formula & space group & theory & remark & long-wavelength LO phonon frequency ω_LO [1/cm] \\
\hline
monoclinic bismuth manganite & C2/c & r²SCAN+U & the highest of several in any direction; with PBEsol+U's ε∞ & 607 \\
antimony selenoiodide & Pnma & DFT (LDA) & the highest of several in any direction & 211 \\
bismuth telluroiodide & P3m1 & PBE0 & the highest of several in any direction & 157 \\